DFT results

Compound, Symmetry, Case, Functional, Result
rock-salt ZrN, Fm-3m, +0.75% uniaxial strain along [001], DFT-LDA, density of states within about 0.2 eV of the Fermi energy 0.329 states/eV per atom; mean Fermi velocity ⟨vF⟩ 10.26 10⁵ m/s
KMnH₃, Cmcm, -, DFT (r2SCAN), volume per atom 16.9 Å³/atom